{"compound": "Tl2MnSb2Se6", "space_group": "C2/m", "method": "r2SCAN+rVV10", "normalized first moment of the occupied Sb 5s projected density of states about EF [eV]": -8.64, "number of 5p electrons per antimony atom in filled states": 2.5, "number of 4p electrons per selenium atom in filled states": 4.5, "normalized first moment of the occupied Se 4p projected density of states about EF [eV]": -2.84}
{"compound": "LaCo6Zn6", "space_group": "Immm", "method": "r²SCAN", "C11 [GPa]": 223, "C12 [GPa]": 55.3, "C13 [GPa]": 85.4, "C22 [GPa]": 229, "C23 [GPa]": 35.9, "C33 [GPa]": 251}